First-principles data

PBEsol, Reuss's bound at 300 K gives cubic TlRaO3 [Pm-3m] a BR (300 K, PBEsol) of 87.0 GPa.